First-principles data

With DFT (r2SCAN), we obtain for cubic Ba₂IrAuZn₆ (Fm-3m) a Ba 5d partial density of states at the Fermi level per eV per Ba atom of 1.04, an Ir 5d partial density of states at the Fermi level per eV per Ir atom of 0.35, an Au 5d partial density of states at the Fermi level per eV per Au atom of 0.039 and a Zn 3d partial density of states at the Fermi level per eV per Zn atom of 0.005.
With DFT (r2SCAN), we obtain for In5GaP6 (P-4m2) a lowest optical phonon frequency at Γ (imaginary shown as negative) of 50.11 cm^-1 and an in-plane (⊥ c) lattice thermal conductivity at 300 K of 40.49 W m⁻¹ K⁻¹.
With DFT (r2SCAN), we obtain for cubic LiPt₇ (Fm-3m) a minimum lithium–platinum bond distance d_min of 2.76 angstrom and a nearest-neighbour Pt–Pt distance of 2.76 angstrom.
With SevenNet-0 (machine-learned potential), we obtain for rhombohedral In₃Al₂AsSb₄ (R3m) a V/N of 32.5 Å³/atom.